[Boltzmann equation in the hybrid HSE06] AgHg2InSe4 in I-42m, #121, temperature: 300 (remark: k-mesh untested): direction-averaged lattice thermal conductivity κ_lat at 300 K from the HSE06 phonon BTE = 0.77 W/(m K), phonon thermal conductivity κph in the direction where it is lowest, from the Boltzmann equation with HSE06 at 300 K = 0.72 W/(m K), HSE06 Boltzmann-transport lattice thermal conductivity anisotropy (highest/lowest direction) at 300 K = 1.11